Simulation summary

RbInI2 (space group R-3m) | r²SCAN+rVV10 | E_above_hull: 46 meV/atom | cohesive energy: 2.67 eV per atom | D_calc: 4.18 g cm⁻³ | DFT+SOC formation energy: -1.054 eV per atom
LaSc2AlN4 (space group R3m, rhombohedral) | PET-OMAD-S (machine-learned potential) | lowest q = 0 optical phonon frequency ν_opt (minus sign if imaginary): 25.76 1/cm
Na2TaBiO6 (space group R3, rhombohedral), biaxially strained by -1.6% in the (0001) plane | DFT (r2SCAN) | atomic volume: 12 A^3/atom
a-Al2O3/crystalline WYN2 interface, with 7 interfacial O atoms per nm² | r²SCAN with HSE06 band edges (remark: a learned potential made the glass; doubtful) | p-SBH: 4.171 eV